Simulation summary

rhombohedral WMoCr$_2$C$_4$ in R$\bar{3}$m, nonmagnetic calculation by r²SCAN -> volumetric mass density 9.55 g/cm3, cohesive energy per atom 6.20 eV atom⁻¹, total density of states (TDOS) at E$_F$ 0.64 per eV per atom